First-principles data

We ran r2SCAN+rVV10 on a Fm-3m NaBr (110)/Ibam Ba2ZnSb2 (010) junction and found that its W_sep is 0.435 J m⁻², its shortest interatomic distance across the interface is 3.02 Å and its interface dipole is 0.197 eV.
We ran r2SCAN on cerium thorium sulfide (Ce5ThS6) [C2/m, #12] and found that its net magnetic moment μ is 0.00 μB per atom.